GaNbO4 (P2/c) by DFT-r2SCAN -> percent change of axes for 1 percent of volume (a) 0.27, percent change of axes for 1 percent of volume (b) 0.42, percent change of axes for 1 percent of volume (c) 0.31
LiMnPO4F (No. 2) by r2SCAN+U -> net moment 0.00 μB per atom
CuGaP2Se6 (P-31c) by r2SCANh -> calculated band gap 1.07 eV
Ca8Al2Si (Immm) by DFT-r2SCAN -> states at the Fermi level 0.34 per eV per atom
intermetallic ZrPd2 (No. 139) by DFT-r2SCAN -> shear modulus 31.0 GPa, Young's modulus 87.4 GPa, Poisson ratio 0.41, density 9.80 g/cm³, hydrostatic bulk modulus 161 GPa, universal anisotropy index 42
NaSrMnH6 (F-43m) by DFT-r2SCAN -> net moment 0.00 μB per atom
AlVO3 (Pnma) by r2SCAN+U and HSE06 -> strongest infrared line 504 cm-1, strongest infrared line's intensity 846 km/mol, total infrared intensity 4511 km/mol, highest polar longitudinal frequency 834 cm-1
Ga3AsS3 (P63mc) by r2SCAN+rVV10 -> bulk modulus 53 GPa